According to r2SCAN+rVV10, hexagonal Mg(10-10)/WC-type ZrTe(10-11) has a shortest interatomic distance across the interface of 2.81 Å and a Φ(Mg) − Φ(ZrTe) of 0.434 eV.